crystal & symmetry & functional & remark & magnetic moment [μB/formula unit] \\
\hline
InCoSc2 & No. 123 & r2SCAN & doubtful & 0.95 \\
AuKSe & No. 187 & r²SCAN+rVV10 & - & 0.00 \\